La₆Al₂GeS₁₄ [P3, trigonal], hole transport by HSE06+SOC => maximum S²σ/τ at 300 K for abs(S) ≥ 100 μV/K 4.8 ×10¹⁰ W/(m K² s)
TeSO₄ [Ima2, orthorhombic], hole transport by HSE06+SOC => largest ratio of power factor to scattering time at 300 K 13 ×10¹⁰ W/(m K² s), largest ratio of power factor to scattering time at 600 K 25 ×10¹⁰ W/(m K² s), largest ratio of power factor to scattering time at 900 K 30 ×10¹⁰ W/(m K² s)
KTlCl4 [I41/a], electrons by HSE06+SOC => maximum S²σ/τ at 300 K for abs(S) ≥ 100 μV/K 3.2 ×10¹⁰ W/(m K² s)
Cd₃BeO₄ [Pmn2₁, orthorhombic], electron carriers by r2SCAN+SOC (remark: The undoped crystal's own electrons and holes change the coefficient by 10 μV/K or more up to 10¹⁸ per cm³ at 900 K, and the second set's often at heavier doping and lower temperature too. Those values hang on the gap, and on giving electrons and holes the same relaxation time. r2SCAN usually makes a gap too narrow. HSE06 gives these bands a gap of 1.84 eV) => largest ratio of power factor to scattering time at 300 K 1.7 ×10¹⁰ W/(m K² s), largest ratio of power factor to scattering time at 600 K 4.8 ×10¹⁰ W/(m K² s), largest ratio of power factor to scattering time at 900 K 8.7 ×10¹⁰ W/(m K² s)
ZnBeS₂ [Pmc2₁, orthorhombic], electron carriers by r2SCAN+SOC => maximum S²σ/τ at 300 K for abs(S) ≥ 100 μV/K 10 ×10¹⁰ W/(m K² s), maximum S²σ/τ at 600 K for abs(S) ≥ 100 μV/K 43 ×10¹⁰ W/(m K² s)
HgCdTeSe [R3m, rhombohedral], hole transport by r2SCAN+SOC (remark: The undoped crystal's own electrons and holes change the coefficient by 10 μV/K or more up to 10¹⁹ per cm³ at 300 K, up to 10¹⁹ at 600 K and up to 10²⁰ at 900 K, and the second set's often at heavier doping and lower temperature too. Those values, of which some even have their sign reversed, hang on the overlap, and on giving electrons and holes the same relaxation time. r2SCAN can close a real gap. HSE06 gives these bands a gap of 0.10 eV) => largest ratio of power factor to scattering time at 300 K 3.4 ×10¹⁰ W/(m K² s), largest ratio of power factor to scattering time at 600 K 9.5 ×10¹⁰ W/(m K² s), largest ratio of power factor to scattering time at 900 K 17 ×10¹⁰ W/(m K² s)
Bi₂Ge₂S₅ [P3̄m1, trigonal], hole transport by HSE06+SOC => largest ratio of power factor to scattering time at 300 K 20 ×10¹⁰ W/(m K² s), largest ratio of power factor to scattering time at 600 K 41 ×10¹⁰ W/(m K² s)
CuSe₂Cl [P2₁/c, monoclinic], electron carriers by HSE06+SOC => largest ratio of power factor to scattering time at 300 K 4.4 ×10¹⁰ W/(m K² s), largest ratio of power factor to scattering time at 600 K 12 ×10¹⁰ W/(m K² s), largest ratio of power factor to scattering time at 900 K 20 ×10¹⁰ W/(m K² s)
stannite copper zinc silicon sulfide [I4̄2m, tetragonal], electron carriers by r2SCAN+SOC => maximum S²σ/τ at 300 K for abs(S) ≥ 100 μV/K 2.0 ×10¹⁰ W/(m K² s), maximum S²σ/τ at 600 K for abs(S) ≥ 100 μV/K 10 ×10¹⁰ W/(m K² s)
Sc₆WO₁₂ [R3̄, rhombohedral], hole transport by r2SCAN+SOC => largest ratio of power factor to scattering time at 300 K 16 ×10¹⁰ W/(m K² s), largest ratio of power factor to scattering time at 600 K 23 ×10¹⁰ W/(m K² s), largest ratio of power factor to scattering time at 900 K 26 ×10¹⁰ W/(m K² s)
cubic yttrium oxyfluoride [F4̄3m, cubic], electron carriers by r2SCAN+SOC => largest ratio of power factor to scattering time at 300 K 17 ×10¹⁰ W/(m K² s), largest ratio of power factor to scattering time at 600 K 42 ×10¹⁰ W/(m K² s), largest ratio of power factor to scattering time at 900 K 59 ×10¹⁰ W/(m K² s)
anatase hafnia, electron carriers by r2SCAN+SOC => largest ratio of power factor to scattering time at 300 K 4.4 ×10¹⁰ W/(m K² s), largest ratio of power factor to scattering time at 600 K 12 ×10¹⁰ W/(m K² s), largest ratio of power factor to scattering time at 900 K 21 ×10¹⁰ W/(m K² s)
Bi2GeTe4 [R-3m], holes by r2SCAN+SOC (remark: The undoped crystal's own electrons and holes change the coefficient by 10 μV/K or more up to 10¹⁹ per cm³ at 300 K, up to 10²⁰ at 600 K and up to 10²⁰ at 900 K, and the second set's often at heavier doping and lower temperature too. Those values hang on the gap, and on giving electrons and holes the same relaxation time. r2SCAN usually makes a gap too narrow. HSE06 gives these bands a gap of 0.07 eV) => largest ratio of power factor to scattering time at 300 K 19 ×10¹⁰ W/(m K² s), largest ratio of power factor to scattering time at 600 K 48 ×10¹⁰ W/(m K² s), largest ratio of power factor to scattering time at 900 K 73 ×10¹⁰ W/(m K² s)
SrSc2O4 [Fd-3m], electrons by HSE06+SOC => largest ratio of power factor to scattering time at 300 K 7.5 ×10¹⁰ W/(m K² s), largest ratio of power factor to scattering time at 600 K 22 ×10¹⁰ W/(m K² s), largest ratio of power factor to scattering time at 900 K 40 ×10¹⁰ W/(m K² s)
Ag2Al2SeS3 [C2], holes by HSE06+SOC => largest ratio of power factor to scattering time at 300 K 27 ×10¹⁰ W/(m K² s), largest ratio of power factor to scattering time at 600 K 35 ×10¹⁰ W/(m K² s), largest ratio of power factor to scattering time at 900 K 35 ×10¹⁰ W/(m K² s)
ruarsite (RuAsS) [P2₁/c, monoclinic], hole transport by r2SCAN+SOC (remark: The undoped crystal's own electrons and holes change the coefficient by 10 μV/K or more up to 10¹⁹ per cm³ at 900 K, and the second set's often at heavier doping and lower temperature too. Those values hang on the gap, and on giving electrons and holes the same relaxation time. r2SCAN usually makes a gap too narrow. HSE06 gives these bands a gap of 1.51 eV) => largest ratio of power factor to scattering time at 300 K 32 ×10¹⁰ W/(m K² s), largest ratio of power factor to scattering time at 600 K 57 ×10¹⁰ W/(m K² s), largest ratio of power factor to scattering time at 900 K 65 ×10¹⁰ W/(m K² s)